First-principles data

According to r2SCAN+rVV10, InAsS₃ (Pnma) has an incompressibility of 28 GPa.